First-principles data

formula  symmetry  method  result
IrYB  #14  r²SCAN  volume of the unit cell (Z = 4) 208.0 Å³; volume per atom 17.33 Å³
CHAgO2  #56  r²SCAN+rVV10  volume of the unit cell 455.2 Å³; number of atoms in the cell 40